Calculations on Hg6S3SeTe2 (C2/m) with DFT (r2SCAN) yield an average volume per atom of 24.1 Å3/atom.